DFT results

| Crystal | Space group | System | Functional | Calculated energy band gap [eV] |
|---|---|---|---|---|
| CaSrTi2O6 | I-42m | at 4 GPa | evGW0@r2SCAN | 4.28 |
| AgAl3As2Te2 | P-4m2 | - | evGW0 | 1.97 |